The (10-10) surface of CoPt2Ni3 (space group P-3m1) (4.6 Å film) was studied in PBEsol+DMFT, where its electronic heat capacity coefficient γ equals 166.14 mJ/(mol K²). TiZr2 (space group No. 139) was studied in PBEsol+DMFT, where its electronic heat capacity coefficient γ equals 11.271 mJ/(mol K²). Sm2Ir3PdSi4 (space group No. 115) was studied in PBEsol+DMFT, where its electronic heat capacity coefficient γ equals 15.13 mJ/(mol K²). Within PBEsol+DMFT, ScMnAl (space group No. 74) is found to have an electronic heat capacity coefficient γ of 18.003 mJ/(mol K²).